Simulation summary

Y4Hf3O12 (space group P-1) | r²SCAN | Hf–O nearest-neighbor distance: 2.05 angstrom | Y–O nearest-neighbor distance: 2.18 angstrom
SrCa2Cu2 (space group P4/mbm) | r²SCAN | Cu–Cu nearest-neighbor distance: 2.42 angstrom | Ca–Cu nearest-neighbor distance: 3.12 angstrom | Sr–Cu nearest-neighbor distance: 3.21 angstrom
Ca4Ir3 (space group C2/c) | r²SCAN | Ir–Ir nearest-neighbor distance: 2.47 angstrom | Ca–Ir nearest-neighbor distance: 2.83 angstrom
Y7CoSe5 (space group Cmc2_1) | r²SCAN | Y–Se nearest-neighbor distance: 2.80 angstrom | Y–Co nearest-neighbor distance: 2.88 angstrom
RhAuSn4 (space group P4/mmm) | r²SCAN | Rh–Sn nearest-neighbor distance: 2.77 angstrom | Au–Sn nearest-neighbor distance: 2.87 angstrom
NiP5O14 (space group P21/c) | r2SCAN+U | P–O nearest-neighbor distance: 1.46 angstrom | Ni–O nearest-neighbor distance: 2.03 angstrom
Li2SrPuBr8 (space group P-1) | r2SCAN+rVV10 | Li–Br nearest-neighbor distance: 2.49 angstrom | Pu–Br nearest-neighbor distance: 2.72 angstrom | Sr–Br nearest-neighbor distance: 2.99 angstrom
C12H19NO4 (space group P2_1) | r2SCAN+rVV10 | H–O nearest-neighbor distance: 0.98 angstrom | H–N nearest-neighbor distance: 1.04 angstrom | C–H nearest-neighbor distance: 1.08 angstrom | C–O nearest-neighbor distance: 1.25 angstrom | C–C nearest-neighbor distance: 1.39 angstrom
CaPb2SnCl8 (space group P2/m) | r2SCAN+rVV10 | Ca–Cl nearest-neighbor distance: 2.73 angstrom | Sn–Cl nearest-neighbor distance: 2.81 angstrom | Pb–Cl nearest-neighbor distance: 2.88 angstrom
C9H15N3O (space group P-1) | r2SCAN+rVV10 | H–N nearest-neighbor distance: 1.03 angstrom | C–H nearest-neighbor distance: 1.08 angstrom | C–O nearest-neighbor distance: 1.25 angstrom | C–N nearest-neighbor distance: 1.31 angstrom
ScTaSi2O8 (space group I-4m2) | r²SCAN | Si–O nearest-neighbor distance: 1.62 angstrom | Ta–O nearest-neighbor distance: 2.04 angstrom | Sc–O nearest-neighbor distance: 2.10 angstrom
YNiZnGe2 (space group I-4m2) | r²SCAN | Ni–Ge nearest-neighbor distance: 2.43 angstrom | Zn–Ge nearest-neighbor distance: 2.43 angstrom | Y–Ge nearest-neighbor distance: 3.09 angstrom
C12H17Cl3N2Pd (space group P-1) | r2SCAN+rVV10 | H–C nearest-neighbor distance: 1.08 angstrom | N–C nearest-neighbor distance: 1.28 angstrom | C–C nearest-neighbor distance: 1.38 angstrom | C–Cl nearest-neighbor distance: 1.74 angstrom | N–Pd nearest-neighbor distance: 2.01 angstrom | Pd–Cl nearest-neighbor distance: 2.31 angstrom
FrB3H8 (space group Cmcm) | r2SCAN+rVV10 | B–H nearest-neighbor distance: 1.20 angstrom | Fr–H nearest-neighbor distance: 2.99 angstrom
MgCdMnF6 (space group P-31c) | r2SCAN+U | Mg–F nearest-neighbor distance: 1.99 angstrom | Mn–F nearest-neighbor distance: 2.15 angstrom | Cd–F nearest-neighbor distance: 2.23 angstrom
β-dirubidium carbonate | r²SCAN | C–O nearest-neighbor distance: 1.29 angstrom | Rb–O nearest-neighbor distance: 2.81 angstrom
La3Fe2O10 (space group C2/m) | r2SCAN+U | Fe–O nearest-neighbor distance: 1.82 angstrom | La–O nearest-neighbor distance: 2.39 angstrom
Li2ZnH4 (space group Pnma) | r²SCAN | Zn–H nearest-neighbor distance: 1.60 angstrom | Li–H nearest-neighbor distance: 1.96 angstrom
CsTlPb2Cl6 (space group Amm2) | r2SCAN+rVV10 | Pb–Cl nearest-neighbor distance: 2.83 angstrom | Tl–Cl nearest-neighbor distance: 3.24 angstrom | Cs–Cl nearest-neighbor distance: 3.45 angstrom
Rb5H4Cl (space group Immm) | r2SCAN+rVV10 | Rb–H nearest-neighbor distance: 2.94 angstrom | Rb–Cl nearest-neighbor distance: 3.10 angstrom
V3Cr2Ga2 (space group C2/m) | r²SCAN | V–Cr nearest-neighbor distance: 2.48 angstrom | V–V nearest-neighbor distance: 2.59 angstrom | V–Ga nearest-neighbor distance: 2.60 angstrom
Mn12Ge5 (space group R32) | r²SCAN | Mn–Ge nearest-neighbor distance: 2.46 angstrom | Mn–Mn nearest-neighbor distance: 2.66 angstrom
LiBC2O4F2·2H2O (space group P2_1/c) | r2SCAN+rVV10 | H–O nearest-neighbor distance: 0.97 angstrom | C–O nearest-neighbor distance: 1.21 angstrom | B–F nearest-neighbor distance: 1.37 angstrom | Li–O nearest-neighbor distance: 2.02 angstrom
IrGe2 (space group Cmce) | r²SCAN | Ge–Ge nearest-neighbor distance: 2.48 angstrom | Ir–Ge nearest-neighbor distance: 2.55 angstrom